KMn4NCl6 (Pma2, orthorhombic) by r2SCAN+U -> ρ 2.74 g/cm3, decomposition energy ΔE_d (compound minus competing phases) 34 meV/atom